DFT results

r²SCAN with spin–orbit coupling gives CoNaKO3 in C2/c, No. 15 an orbital moments (spins along b, Co) of 0.040 μB. r²SCAN with spin–orbit coupling predicts that trogtalite (CoSe2) has an orbital moments (spins along a, Co) of 0.044 μB and an orbital moments (spins along a, Se) of 0.004 μB. r²SCAN with spin–orbit coupling gives NiFe2Si in I4/mmm, No. 139 an orbital moments (spins along c, Ni) of 0.016 μB and an orbital moments (spins along a, Ni) of 0.022 μB. r²SCAN with spin–orbit coupling predicts that MgCoGa in Imma has an orbital moments (spins along b, Co) of 0.071 μB and an orbital moments (spins along c, Co) of 0.065 μB.